With HSE06+SOC, we obtain for conduction electrons in monoclinic Na2Sb2(C2O4)F6 (space group C2/c) (remark: The electrons are so heavy that they may hop rather than move in bands, which the calculation assumes) a maximum PF/τ at room temperature of 5.3 ×10¹⁰ W/(m K² s), a maximum PF/τ at 600 K of 6.0 ×10¹⁰ W/(m K² s) and a maximum PF/τ at 900 K of 5.2 ×10¹⁰ W/(m K² s).

With r²SCAN, we obtain for cubic Ag3Mg4F12 (space group Im-3) an Ag-4d N(E_F) per eV per Ag atom of 3.58 and a F-2p N(E_F) per eV per F atom of 0.36.

With r²SCAN, we obtain for tetragonal ScHfTi2As2 (space group I4mm) a magnetization M of 0.00 Bohr magnetons per atom.

Calculations on K2TiGeS5 (space group Cmc21) with r2SCAN+rVV10 yield a m_h* (∥ a) of 0.41 mₑ and a hole effective mass along the c axis of 8.5 mₑ.

With r2SCAN+U+rVV10, we obtain for rhombohedral NiTeF2 (space group R-3m) a L* (CIELAB colour) of 71, an a* of 19, a b* of -12 and a C* of 22.

Calculations on triclinic Hg2Mo2O7 (space group P-1) with HSE06 yield a computed electronic band gap of 3.03 eV.

With r2SCAN+U, we obtain for triclinic Li5Ni3Ti2O10 (space group P-1) a μ_0M of 0.33 T.

Calculations on rhombohedral Sr3Nb2O8 (space group R-3m) with HSE06 yield a mass per unit volume of 4.665 g/cm^3, a ⟨d_NN⟩ of 1.978 Å, an a of 5.963 Å, a lattice parameter c of 20.00 Å and an average bond length from Nb to its 4 closest atoms of 1.836 Å.

Calculations on orthorhombic YAg5Ga7 (space group Imm2) with r²SCAN yield a 4d-projected electron count per Y site in the occupied bands of 2.2, an Y 4d-band center vs. E_F (occupied states) of -2.28 eV, a 4d-projected electron count per Ag site in the occupied bands of 9.7, an Ag 4d-band center vs. E_F (occupied states) of -5.63 eV, a 4s-projected electron count per Ga site in the occupied bands of 1.2 and a Ga 4s-band center vs. E_F (occupied states) of -6.35 eV.

Calculations on monoclinic Ag2ZnGeSe2Te2 (space group C2) with PET-OMat-S (machine-learned potential) (remark: without LO-TO splitting) yield a highest Γ-point phonon frequency of 233 cm-1.

With r2SCAN+SOC, we obtain for orthorhombic AlMo5 (space group Cmmm) a density of electronic states g(E) within roughly 0.2 eV on either side of the Fermi level of 0.783 states/eV per atom.

Calculations on Hg2Cd3Te5 (space group R3m) (+1% biaxial strain in the (11-20) plane) with PBEsol yield a computed electronic band gap of 0.00 eV.